At the r2SCAN+U level, HeCoF3 (P-6) shows a formation enthalpy of -1.67 eV per atom.